Calculated properties

Within SevenNet-0 (machine-learned potential), Pb2ZrNbO6 (P4mm) is found to have a unit cell volume (Z = 1) of 145.9 Å³.

Within PET-MAD-S 1.6 (machine-learned potential), Pb3Sn2S3Te2 (Cm) is found to have a volume of the unit cell (20 atoms) of 583.2 Å³.

Within r²SCAN+rVV10, Nb2SiO7 (C2) is found to have a conventional cell volume (20 atoms) of 240.4 Å³ and a volume per atom of 12.02 Å³.

Within Stillinger-Weber (force field), Cd3Hg2S5 (Imm2) is found to have a cell volume V of 499.1 Å³ and a number of formula units Z of 2.